Calculated properties

Q: What does DFT (r2SCAN) give for Na2VO2(PO4) (P2_1/c, no. 14)?
A: The shortest P–O bond length is 1.50 angstrom, the shortest V–O bond length is 1.62 angstrom and the shortest Na–O bond length is 2.28 angstrom.

Task: estimate the PET-OMAD-S (machine-learned potential) result for LaY2NC2 (P-3m1, no. 164) ((0001) biaxial strain, ε = +1%).
Answer: minimum optical phonon frequency ω_min at the Γ point (imaginary modes negative) 79.62 cm^-1

Task: estimate the hybrid DFT (HSE06) result for Fe3Cr2Si3O12 (Cc, no. 9).
Answer: ion-clamped dielectric constant 3.74, index of refraction (n) 1.93, birefringence 0.001, sub-bandgap reflectance 0.101 and high-frequency polarizability α_∞ 22.7 Å³ per formula unit

Task: estimate the hybrid DFT (HSE06) result for the Cl_S–Re_W pair in 2H-tungsten disulphide (remark: shallow levels aren't counted).
Answer: highest stable charge state 1 e and lowest stable net charge 0 e